First-principles data

Pd7S4 in P21212
functional: DFT-r2SCAN
mean Bader basin volume (Pd): 15.8 Å³
mean Bader basin volume (S): 16.6 Å³

TaBrCl in P3m1
functional: DFT (LDA)
remark: doubtful: the cells may be in different spin or electronic states, so their differences needn't come from the stated change
lowest optical phonon at the zone centre (negative if imaginary): 145.6 cm⁻¹

Sc-Nb-Zr compound ScNb3Zr2 in P-62m
functional: PET-OMat-S (machine-learned potential)
lowest optical phonon at the zone centre (negative if imaginary): -47.90 cm⁻¹

Sr-Ca-Sn compound Sr2CaSn6 in C2/m
functional: DFT-r2SCAN
states at Fermi level with spin-orbit coupling: 0.42 per eV per atom

krauskopfite (BaSi2O4(OH)2·2H2O), (010) facet, terminated by H (out of OH), with O, H, O (out of OH) and H beneath, from the bulk band edges
functional: DFT-r2SCAN
surface ionization energy: 6.9 eV

PbCeCuS4 in P21/m
functional: DFT-r2SCAN
energy of formation: -1.1 eV/atom

Pb5Mg2Se2Te5 in R3m, +1% biaxial strain in the (0001) plane
functional: DFT-PBEsol
calculated band gap: 0.4 eV

infinite-layer SrFeO2 in P4/mmm
functional: r²SCAN+U
field gradient Vzz (O): -5.35 ×10²¹ V/m²
field gradient's asymmetry (O): 0.81
quadrupole coupling size (O): 3.31 MHz
highest NQR line (O): 0.905 MHz

InVO2 (indium vanadium oxide) in R-3m, +4.5% shear strain between [0001] and [1-100]
functional: PET-OMat-S (machine-learned potential)
lowest optical phonon at the zone centre (negative if imaginary): 24.24 cm⁻¹

AgAl(SO4)2 in C2/m
functional: DFT-r2SCAN
energy of formation: -1.7 eV/atom

CsFe2PuCl8 (cesium iron plutonium chloride) in C2
functional: r²SCAN+U+rVV10
distance to the next valence band of its spin: 0.11 eV
distance to the valence top of the other spin: 1.38 eV

CsNaTe in P4/nmm, Cs vacancy, in the growth that favours it most
functional: r²SCAN+rVV10 with HSE06 band edges
remark: further charges may be stable
formation energy with Fermi level at valence band top (charge 0): 1.07 eV
formation energy with Fermi level at valence band top (charge -1): 1.62 eV

Ag-Zn-Sn compound Ag3ZnSn in P2_1/m
functional: DFT-r2SCAN
absorption of a small sphere in water (400 to 700 nm): 18 μm²/μm³
absorption of a small sphere in water (700 to 1350 nm): 2.6 μm²/μm³

AgAuO2 (silver gold oxide) in I4_122
functional: DFT-r2SCAN
states at the Fermi level per eV per atom of its element (Ag 4d): 0.19
states at the Fermi level per eV per atom of its element (Au 5d): 0.062
states at the Fermi level per eV per atom of its element (O 2p): 0.13

RbCuPu2Se4 (rubidium copper plutonium selenide) in Cmcm
functional: r²SCAN+rVV10 shifted to the HSE06 gap
refractive index at long wavelengths: 2.69
electronic permittivity: 7.22
refractive index at 589 nm: 2.68
birefringence at long wavelengths: 0.151
birefringence at 589 nm: 0.215
onset of direct absorption at 1 per μm: 1.42 eV

Sc3MgRh2 in P4/mmm, (100) surface, ending in half a plane of Sc over MgRh2
functional: DFT-r2SCAN
tensile surface stress averaged over directions: 1.4 N/m